First-principles data

| crystal | space group | theory | result |
|---|---|---|---|
| C1 Ga1 Mn1 Nb1 | P-6m2, #187 | MACE-MPA-0 (machine-learned potential) | unit cell volume 100.9 Å³; number of formula units Z 2 |
| D019 Ti3Al | - | PBEsol | unit cell volume (8 atoms) 128.7 Å³; volume per atom 16.09 Å³ |